Computed values

Cs$_2$Li$_2$S$_4$U (C2/m, no. 12)
functional: DFT-HSE06
calculated VBM–CBM gap: 2.63 eV

Pt2MnAl (P4/mmm)
functional: DFT-r2SCAN
interband contribution to ε$_2$ at 3 eV: 19
interband contribution to ε$_2$ at 5 eV: 7.0

Cd2AsBr (I-42d)
functional: r2SCAN+rVV10
n(Cd 4d) per atom summed over filled states: 10
barycentre of the filled part of the Cd 4d band referenced to the valence band edge E$_v$: -7.99 eV
n(As 4s) per atom summed over filled states: 1.8
barycentre of the filled part of the As 4s band referenced to the valence band edge E$_v$: -9.85 eV
n(As 4p) per atom summed over filled states: 4.6
barycentre of the filled part of the As 4p band referenced to the valence band edge E$_v$: -1.28 eV

AuH$_2$K (Pnma, no. 62)
functional: DFT-r2SCAN
electron band mass: 0.54 m_e

AuBi$_3$Fe (P2$_1$/m, no. 11)
functional: PBEsol+SOC
net magnetization: 0.40 Bohr magnetons per atom

O$_{12}$Sc$_6$W (R$\bar{3}$, no. 148), Sc$_{i}$ defect, in the growth limit that most favours this defect
functional: r2SCAN with HSE06 band edges
remark: further charges may be stable
formation energy (charge +3, Fermi level at VBM): -6.39 eV
formation energy (charge +2, Fermi level at VBM): -2.80 eV

AuLa$_2$N (Pnma, no. 62)
functional: r2SCAN+rVV10
Re ε$_r$ at 633 nm wavelength: 0.18
optical dielectric constant (imaginary part, 633 nm): 5.8

Cu2InBSe4 (I-4)
functional: DFT (LDA)
m$_h$* (harmonic average over directions): 0.184 m_e